Task: estimate the GGA-PBE result for LiCu2Sn [P6_3/mmc].
Answer: volume of the conventional unit cell (8 atoms) 124.0 Å³

Task: estimate the r²SCAN result for K3OsO5 [P3_121].
Answer: cell volume V (Z = 3) 483.0 Å³

Q: What does vdW-DF3-opt1 give for Sc2Fe4SiGeC2 [Amm2]?
A: The conventional cell volume (20 atoms) is 243.1 Å³.

Task: estimate the r²SCAN result for Pd3Cu2Sn [Cmmm].
Answer: cell volume V 352.3 Å³, number of formula units Z 4 and volume per atom 14.68 Å³

Task: estimate the PBE+U result for CrOsO5 [C2/c].
Answer: unit cell volume (Z = 8) 896.0 Å³

Q: What does PBE+U give for Mn4AuNi3O12 [Im-3]?
A: The volume of the unit cell (Z = 2) is 402.4 Å³.

Task: estimate the r2SCAN+rVV10 result for BiSiTe3 [R-3].
Answer: cell volume (hexagonal axes) 1009 Å³, number of atoms in the cell 30 and volume per atom 33.62 Å³

Q: What does r²SCAN give for TaNiAs2 [P6_3/mmc]?
A: The unit-cell volume is 125.8 Å³ and the number of atoms in the cell is 8.

Q: What does EAM (force field) give for TaTiCo3Cu [R3m]?
A: The volume of the conventional unit cell (hexagonal axes) is 235.4 Å³ and the number of atoms in the cell is 18.

Q: What does GGA-PBE give for Ti2N2S [Cmc2_1]?
A: The volume of the conventional unit cell is 368.5 Å³, the number of formula units Z is 4 and the volume per atom is 18.42 Å³.

Q: What does GGA-PBEsol give for Mg2Cd2SeS3 [Pmm2]?
A: The volume of the unit cell (8 atoms) is 154.4 Å³.

Task: estimate the HSE result for gamma-P3N5 [Imm2].
Answer: volume of the conventional unit cell (Z = 2) 149.8 Å³ and volume per atom 9.360 Å³

Q: What does r2SCAN+D4 give for Ta4Sb7Se17 [P3]?
A: The cell volume V is 726.6 Å³ and the number of formula units Z is 1.

Task: estimate the r²SCAN result for La6Ag2O [P2_1/c].
Answer: conventional cell volume (18 atoms) 536.2 Å³ and volume per atom 29.79 Å³

Task: estimate the r²SCAN result for MgNiSi [Pnma].
Answer: cell volume V 168.7 Å³ and number of atoms in the cell 12

Task: estimate the r2SCAN+rVV10 result for KBaYWO6 [P42/mmc].
Answer: volume of the unit cell 287.6 Å³, number of atoms in the cell 20 and volume per atom 14.38 Å³

Task: estimate the GGA-PBEsol result for Pt10PbSnSi2 [Pmmm].
Answer: unit cell volume (14 atoms) 223.6 Å³

Q: What does PET-OMAD-S (machine-learned potential) give for Sr2GaSbO6 [Fm-3m]?
A: The volume of the unit cell (Z = 4) is 489.5 Å³ and the volume per atom is 12.24 Å³.

Q: What does r2SCAN+rVV10 give for InBi4F [P-3m1]?
A: The unit-cell volume (12 atoms) is 373.9 Å³.

Task: estimate the r2SCAN+D3(BJ) result for NbMoS4 [Cm].
Answer: unit cell volume 221.7 Å³ and number of formula units Z 2

Q: What does r²SCAN give for Mo2Ni2Ge3Si [Pm]?
A: The unit cell volume is 117.5 Å³ and the number of formula units Z is 1.

Task: estimate the r²SCAN result for CeTcPH [P4/nmm].
Answer: cell volume (8 atoms) 126.1 Å³

Task: estimate the WC result for LaAu2Zn2 [I4/mmm].
Answer: unit cell volume 204.6 Å³, number of atoms in the cell 10 and volume per atom 20.46 Å³

Task: estimate the r²SCAN result for Na5V3O8 [F222].
Answer: unit cell volume 675.8 Å³ and number of atoms in the cell 64

Task: estimate the GGA-PBEsol result for Zr3Ag3In2 [Pmm2].
Answer: unit cell volume 159.3 Å³ and number of formula units Z 1

Task: estimate the r²SCAN result for Sc4AuGa3 [P4/mmm].
Answer: conventional cell volume 151.1 Å³ and number of atoms in the cell 8

Task: estimate the r2SCAN+rVV10 result for CsAg2PS4 [I-42m].
Answer: unit cell volume (16 atoms) 381.6 Å³

Task: estimate the MACE-MPA-0 (machine-learned potential) result for KTlInTiCl6 [R3].
Answer: volume of the conventional unit cell (hexagonal axes) 929.1 Å³, number of atoms in the cell 30 and volume per atom 30.97 Å³

Task: estimate the r²SCAN result for lutetium oxyhydroxide [Pmn2_1].
Answer: unit-cell volume 86.96 Å³ and number of formula units Z 2

Q: What does r²SCAN give for Tl2Cu5Cm3S8 [Cm]?
A: The volume of the unit cell (36 atoms) is 760.7 Å³ and the volume per atom is 21.13 Å³.

Q: What does DFT-LDA give for SnPbSi2S6 [P312]?
A: The conventional cell volume is 223.4 Å³ and the number of formula units Z is 1.

Task: estimate the r²SCAN result for In3AlN2P2 [Cm].
Answer: volume of the conventional unit cell 304.2 Å³ and number of formula units Z 2